We ran r2SCAN on BaMg2Pd3 [P6/mmm] and found that its R(450 nm) is 54 %, its R(550 nm) is 55 %, its R(633 nm) is 62 % and its R(650 nm) is 64 %.
When YRh2Al10 [Cmcm, orthorhombic] is calculated with r2SCAN, the R(450 nm) is 60 %, the R(550 nm) is 61 %, the R(633 nm) is 62 % and the R(650 nm) is 62 %.
When La4GeSb2Se [P2/m, monoclinic] is calculated with r2SCAN+rVV10, the R(450 nm) is 34 %, the R(550 nm) is 33 %, the R(633 nm) is 33 % and the R(650 nm) is 33 %.
We ran r2SCAN on ZrRuPtIn [F-43m, cubic] and found that its R(450 nm) is 49 %, its R(550 nm) is 47 %, its R(633 nm) is 52 % and its R(650 nm) is 52 %.
We ran r2SCAN+rVV10 on BaScPt [P4/nmm] and found that its R(450 nm) is 38 %, its R(550 nm) is 52 %, its R(633 nm) is 54 % and its R(650 nm) is 56 %.
We ran r2SCAN on Nb4Al2CN [P-3m1, trigonal] and found that its R(450 nm) is 46 %, its R(550 nm) is 48 %, its R(633 nm) is 53 % and its R(650 nm) is 54 %.
We ran r2SCAN on ScAlSi2 [I-4m2] and found that its R(450 nm) is 66 %, its R(550 nm) is 61 %, its R(633 nm) is 64 % and its R(650 nm) is 64 %.
We ran r2SCAN on Sc2CoAl4Si2 [I4/mmm] and found that its R(450 nm) is 45 %, its R(550 nm) is 46 %, its R(633 nm) is 46 % and its R(650 nm) is 46 %.